{"compound": "Sc4Ag2ZnGa", "space_group": "R-3m", "method": "r2SCAN meta-GGA", "plasma energy [eV]": 3.94, "rms electron group velocity at E_F [×10⁵ m/s]": 4.18, "λ × ρ_0 [×10⁻¹⁶ Ω m²]": 14.1, "lowest plasma frequency ω_p [eV]": 3.93, "ħω_p (max) [eV]": 3.96, "ρλ product along the best axis [×10⁻¹⁶ Ω m²]": 13.9}
{"compound": "SnZnMgSe4", "space_group": "#82", "method": "r²SCAN+rVV10 and r²SCAN", "remark": "signs depend on the cell's orientation", "piezoelectric constant d14 [pC/N]": 6.7, "piezoelectric constant d15 [pC/N]": 2.3, "piezoelectric constant d31 [pC/N]": 0.9, "piezoelectric constant d36 [pC/N]": 6.1}
{"compound": "cubic CsBr(100) covered by hexagonal AlN(10-10)", "method": "r²SCAN+rVV10 with HSE06 band edges", "valence band offset ΔE_v (positive if lower in the substrate) [eV]": 0.33, "conduction band offset ΔE_c (positive if lower in the substrate) [eV]": 0.41}
{"compound": "Al2TeO6", "space_group": "#150", "method": "r2SCAN meta-GGA", "valence-band separation E_v1 − E_v2 [eV]": 0.00}
{"compound": "In8AuMg2", "space_group": "#123", "method": "r2SCAN meta-GGA", "5d-projected electron count per Au site in the occupied bands": 9.6, "occupied Au 5d band centre relative to E_F [eV]": -5.32, "5s-projected electron count per In site in the occupied bands": 1.3, "occupied In 5s band centre relative to E_F [eV]": -5.13, "5p-projected electron count per In site in the occupied bands": 2.1, "occupied In 5p band centre relative to E_F [eV]": -3.53}
{"compound": "Ge2Se3", "space_group": "#5", "lab value": "Ge2Se3 (amorphous): optical gap = 1.8 eV", "method": "r²SCAN+rVV10", "computed band gap E_g [eV]": 1.61}
{"compound": "MnB2SiO6", "space_group": "#148", "method": "r2SCAN meta-GGA", "highest spin moment of any atom [μ_B]": 4.597}
{"compound": "RhNb3", "space_group": "#225", "method": "r2SCAN meta-GGA", "Nb-4d N(E_F) per eV per Nb atom": 0.50, "Rh-4d N(E_F) per eV per Rh atom": 0.61}
{"compound": "Nb5Ba3O15", "space_group": "#127", "method": "r2SCAN meta-GGA", "K_0 [GPa]": 171}
{"compound": "cubic Na2S(111)/cubic Si(100) interface, coincidence cell 2", "method": "r²SCAN+rVV10", "interfacial work of separation [J m-2]": 0.757, "shortest nearest-neighbour distance across the interface [Å]": 2.25, "interface dipole potential [eV]": -3.09}
{"compound": "Au7MgBa12", "space_group": "#148", "method": "r2SCAN meta-GGA", "net magnetic moment μ [Bohr magnetons per atom]": 0.00}
{"compound": "Nb2W5", "space_group": "R-3m", "method": "r2SCAN meta-GGA", "avg. Bader vol. (Nb) [Å³]": 13.8, "avg. Bader vol. (W) [Å³]": 17.5}
{"compound": "La2TeF4", "space_group": "R-3m", "system": "(10-14) surface, ending in F over F and La", "method": "r2SCAN meta-GGA", "outward relaxation of surface F atoms relative to the slab center [Å]": -0.33}
{"compound": "HgMgTe2", "space_group": "#43", "method": "GGA-PBEsol", "computed band gap E_g [eV]": 0.84}
{"compound": "ZnBa2Sb", "space_group": "#38", "method": "r²SCAN+rVV10", "modulus of rigidity [GPa]": 16.5, "modulus of elasticity [GPa]": 41.5, "Poisson's ratio (μ)": 0.26, "crystal density [g/cm3]": 5.20, "bulk modulus B [GPa]": 28.6, "universal elastic anisotropy index": 0.57}
{"compound": "MgV2O2F8", "system": "neutral V vacancy in a sheet, 26-atom cell", "method": "LDA+U", "remark": "doubtful", "electron affinity [eV]": 9.21}
{"compound": "Mg2Rh5B2As", "space_group": "P4/mbm", "method": "r2SCAN meta-GGA", "lightness (L*)": 76, "a* value": -1, "CIELAB b* (+ yellow, − blue)": 2, "C* value in CIELAB color space": 2}
{"compound": "CsCl-type cesium auride", "space_group": "#221", "system": "hole-type charge carriers", "method": "HSE06 + spin-orbit coupling", "(PF/τ)_max (300 K) [×10¹⁰ W/(m K² s)]": 1.6, "(PF/τ)_max (600 K) [×10¹⁰ W/(m K² s)]": 4.3, "(PF/τ)_max (900 K) [×10¹⁰ W/(m K² s)]": 7.5}
{"compound": "C11H14O4", "space_group": "P21", "method": "r²SCAN+rVV10", "2p-projected electron count per C site in the occupied bands": 2.8, "carbon 2p band centre (filled states only, valence band top at zero) [eV]": -4.65, "1s-projected electron count per H site in the occupied bands": 0.6, "hydrogen 1s band centre (filled states only, valence band top at zero) [eV]": -5.49, "2p-projected electron count per O site in the occupied bands": 4.7, "oxygen 2p band centre (filled states only, valence band top at zero) [eV]": -3.87}
{"compound": "Sc6PtAs2Se3", "space_group": "C2/m", "method": "r2SCAN meta-GGA", "K_0 [GPa]": 87}
{"compound": "Fe2O9S2", "space_group": "#12", "system": "(10-1) surface plane, outermost layer O, subsurface FeO2", "method": "r²SCAN+U", "computed forbidden gap width at the crystal surface [eV]": 2.48}
{"compound": "Ga2Co3Dy", "space_group": "#191", "method": "r2SCAN meta-GGA", "average QTAIM charge of Dy [e]": 1.54, "average QTAIM charge of Co [e]": -0.42, "average QTAIM charge of Ga [e]": -0.14}
{"compound": "Zr5MnBi3", "space_group": "P-62m", "method": "r2SCAN meta-GGA", "maximum spin moment within an atomic sphere [μ_B]": 3.33, "E(best non-AM order) − E(best AM order) [meV per magnetic atom]": -87}
{"compound": "beta-MgMoO4", "space_group": "C2/m", "system": "Cl on O's site, site 8j at 0.14 0.36 0.61", "method": "r²SCAN with HSE06 band edges", "PL band width W(300 K) for hole capture by the 0 state [eV]": 0.65}